compound & space group & method & result \\
\hline
monoclinic C$_{11}$H$_{14}$N$_{2}$O$_{4}$ & P2$_{1}$ & DFT-HSE06 & theoretical direct gap E$_{g}$^dir 2.89 eV; bandgap calculated with spin–orbit coupling (SOC) 2.89 eV \\
orthorhombic barium strontium fluoride (Ba$_{2}$SrF$_{6}$) & Immm & DFT-HSE06 & theoretical direct gap E$_{g}$^dir 8.77 eV; bandgap calculated with spin–orbit coupling (SOC) 8.73 eV \\
monoclinic thallium lanthanum plutonium selenide (Tl$_{2}$LaPuSe$_{4}$) & P2/m & DFT-HSE06 & theoretical direct gap E$_{g}$^dir 2.21 eV \\
Ca1 Li2 Pa1 Se4 & I-4m2, No. 119 & DFT-HSE06 & theoretical direct gap E$_{g}$^dir 2.01 eV \\